Sr2BiRhO6 (strontium bismuth rhodium oxide) (space group C2/m) was studied in r²SCAN, where its energy above the ground-state hull equals 38 meV/atom, its E_coh equals 4.72 eV atom⁻¹, its ρ_calc equals 7.18 g cm⁻³ and its heat of formation with spin-orbit effects included equals -1.842 eV atom⁻¹.

Within rVV10, Sb substituting for S (4-fold site) in Bi2OS2 (space group Cmme) (1 in 12) (remark: doubtful) is found to have a total spin moment ms of the cell of 0.254 μ_B and a largest local spin magnetic moment μ_spin of 0.084 μ_B.

Within r²SCAN, the (0001) AlGeS surface (space group R-3m) is found to have a surface IP of 4.13 eV.

Mg2PdGa2 (space group C2/m) was studied in r²SCAN, where its unscreened Drude plasma frequency ħω_p equals 6.08 eV, its minimum Drude plasma frequency over polarization directions equals 4.95 eV, its lowest volume plasmon energy Ep equals 13.59 eV, its plasmonic FOM (−Re ε/Im ε) at 633 nm equals 0.77, its total solar absorptance of an opaque surface equals 27 % and its luminous transmittance T_lum for a 10 nm thin film equals 28 %.

saltonseaite (K3NaMnCl6) was studied in HSE, where its calculated energy band gap equals 5.50 eV.

Ti4NiSi4 (space group Pnma) was studied in r²SCAN, where its Bader partial charge averaged over Ti sites equals 1.25 e, its Bader partial charge averaged over Ni sites equals -0.77 e and its Bader partial charge averaged over Si sites equals -1.06 e.

Within HSE, ZnBe13S15 (zinc beryllium sulfide) (space group P3m1) is found to have a calculated energy band gap of 1.42 eV.

Within r²SCAN, Ra2YbRuO6 (radium ytterbium ruthenium oxide) (space group Fm-3m) is found to have a nearest-neighbour bond length d(Ru–O) of 1.97 Å, a nearest-neighbour bond length d(Yb–O) of 2.22 Å and a nearest-neighbour bond length d(Ra–O) of 2.97 Å.